## L10 FeNi
DFT-r2SCAN results
total spin moment: 3.51 μB/formula unit

## Sc$_{2}$SrO$_{2}$ (space group I4/mmm)
DFT-PBEsol results
total spin moment: 0.00 μB/formula unit

## Fe$_{2}$Ni$_{6}$O$_{9}$ (space group R-3)
DFT-HSE06 results
total spin moment: 0.00 μB/formula unit

## Nb$_{2}$Mg$_{3}$Na$_{4}$O$_{10}$ (space group P1)
DFT-r2SCAN results
total spin moment: 0.00 μB/formula unit

## Al$_{2}$EuGe$_{2}$ (space group P-3m1)
DFT-r2SCAN results
total spin moment: 6.94 μB/formula unit

## rock-salt VO (space group Fm-3m)
PBE+D3 results
remark: in its own antiferromagnetic order
total spin moment: 0.00 μB/formula unit

## NiZnP (space group F-43m)
r²SCAN+rVV10 results
total spin moment: 0.00 μB/formula unit

## BaLa2W6Si6C3 (space group P4/mmm)
DFT-r2SCAN results
total spin moment: 0.00 μB/formula unit

## Heusler GaMnCo$_{2}$ (space group Fm-3m)
DFT-PBEsol results
total spin moment: 4.07 μB/formula unit

## CoLa$_{3}$ (space group Pnma)
DFT-r2SCAN results
total spin moment: 0.45 μB/formula unit

## FeZnC$_{2}$O$_{6}$ (space group R-3)
PBE0 results
remark: other calculations of this phase find no net moment
total spin moment: 4.0 μB/formula unit

## InYBa$_{2}$Te$_{5}$ (space group Cmc2$_{1}$)
r²SCAN+rVV10 results
total spin moment: 0.00 μB/formula unit

## Mg4V2O9 (space group P-3c1)
DFT-r2SCAN results
total spin moment: 0.00 μB/formula unit

## NbSn$_{2}$MnO$_{8}$ (space group Cmmm)
r²SCAN+U results
total spin moment: 0.00 μB/formula unit

## In$_{2}$CoSc$_{3}$ (space group P4/mmm)
DFT-HSE06 results
total spin moment: 0.69 μB/formula unit

## rock-salt HgS (space group Fm-3m)
DFT-r2SCAN results
total spin moment: 0.00 μB/formula unit